DFT results

Compound & Symmetry & System & Method & Calculated electronic band gap [eV] \\
\hline
hexagonal Al2SnN & P63/mmc & on the lattice of Sc2SnN & r²SCAN & 0.00 \\